compound & symmetry & theory & cell volume per atom [Å³/atom] \\
\hline
Zr6PtSb2 & P-62m & r2SCAN & 22.0 \\
In$_{3}$Se$_{2}$S$_{2}$ & R$\bar{3}$m & r2SCAN & 28.1 \\